Crystal, Symmetry, Functional, Strongest IR peak wavenumber [cm^-1], Integrated intensity of the strongest infrared band [km/mol per formula unit], Volume-normalised total infrared band strength [km/mol per Å³], IR intensity ratio I_max/ΣI [%], ω_max(Γ) without LO-TO splitting [cm^-1]
monoclinic CrAgF₄, P2₁/c, r2SCAN meta-GGA, 524, 459, 24.29, 24, 623